Calculated properties

r2SCAN meta-GGA run on orthorhombic Al₂Pt₃Rh in Pmc2₁ finished: real dielectric function ε1(633 nm) = -2.9, imaginary permittivity ε″ at 633 nm = 25
r2SCAN meta-GGA run on hexagonal AlNb₂HfC₂ in P6₃/mmc finished: real dielectric function ε1(633 nm) = 4.6, imaginary permittivity ε″ at 633 nm = 20
r2SCAN meta-GGA run on tetragonal Sc₂Gd₂Ge₂O in I4/mmm finished: real dielectric function ε1(633 nm) = 6.5, imaginary permittivity ε″ at 633 nm = 16
r2SCAN meta-GGA run on GaV4S8 in F-43m finished: real dielectric function ε1(633 nm) = 7.5, imaginary permittivity ε″ at 633 nm = 9.6
r2SCAN meta-GGA run on hexagonal Ni₂P in P-62m finished: imaginary permittivity ε″ at 633 nm = 17
r2SCAN meta-GGA run on orthorhombic CrTiB₄ in Immm finished: real dielectric function ε1(633 nm) = -1.1, imaginary permittivity ε″ at 633 nm = 22
r2SCAN meta-GGA run on NiPt2Ag in R3m finished: real dielectric function ε1(633 nm) = -10, imaginary permittivity ε″ at 633 nm = 16
r2SCAN meta-GGA run on trigonal AlMoSi in P3₂12 finished: real dielectric function ε1(633 nm) = 13, imaginary permittivity ε″ at 633 nm = 13
r2SCAN meta-GGA run on K3Na2AlF9 in P-3m1 finished: real dielectric function ε1(633 nm) = 1.4, imaginary permittivity ε″ at 633 nm = 0.02
r2SCAN meta-GGA run on tetragonal Al₂MnTa in P4mm finished: real dielectric function ε1(633 nm) = 22, imaginary permittivity ε″ at 633 nm = 24
r2SCAN meta-GGA run on Sr2Pd3In in P63/mmc finished: real dielectric function ε1(633 nm) = -4.7, imaginary permittivity ε″ at 633 nm = 13
r2SCAN meta-GGA run on WNiPt2 in Pmmm finished: real dielectric function ε1(633 nm) = -0.41, imaginary permittivity ε″ at 633 nm = 36
r2SCAN meta-GGA run on orthorhombic ZnIr₂B in Cmcm finished: real dielectric function ε1(633 nm) = 5.6, imaginary permittivity ε″ at 633 nm = 14
r2SCAN meta-GGA run on tetragonal InMn₂Hf₃ in P4/mmm finished: real dielectric function ε1(633 nm) = 15, imaginary permittivity ε″ at 633 nm = 24
r2SCAN meta-GGA run on cubic Ru₆Pa₂P in Fm-3m finished: real dielectric function ε1(633 nm) = 6.3, imaginary permittivity ε″ at 633 nm = 23
r2SCAN meta-GGA run on monoclinic Al₃Rh₇ in C2/m finished: real dielectric function ε1(633 nm) = -7.6, imaginary permittivity ε″ at 633 nm = 29
r2SCAN meta-GGA run on Sr4Pt2Cu in R-3m finished: real dielectric function ε1(633 nm) = 2.7, imaginary permittivity ε″ at 633 nm = 11
r2SCAN meta-GGA run on tetragonal AuPd₃Ca₄ in P4/mmm finished: real dielectric function ε1(633 nm) = -12, imaginary permittivity ε″ at 633 nm = 8.5
r2SCAN meta-GGA run on Hf2Ni2Ir in P4/mbm finished: real dielectric function ε1(633 nm) = -3.5, imaginary permittivity ε″ at 633 nm = 16
r2SCAN meta-GGA run on monoclinic Al₅Ga₅Ag₂ in C2/m finished: real dielectric function ε1(633 nm) = -48, imaginary permittivity ε″ at 633 nm = 29
r2SCAN meta-GGA run on orthorhombic CuNi₂Zr in Pmmn finished: real dielectric function ε1(633 nm) = 0.86, imaginary permittivity ε″ at 633 nm = 26
r2SCAN meta-GGA run on hexagonal Al₂CaGe₂ in P6₃/mmc finished: real dielectric function ε1(633 nm) = 20, imaginary permittivity ε″ at 633 nm = 7.4
r2SCAN meta-GGA run on Ca4MgGa2 in R-3m finished: real dielectric function ε1(633 nm) = -1.8, imaginary permittivity ε″ at 633 nm = 13
r2SCAN meta-GGA run on tetragonal Cu₂Y₅Sb in I4/mcm finished: real dielectric function ε1(633 nm) = -4.9, imaginary permittivity ε″ at 633 nm = 13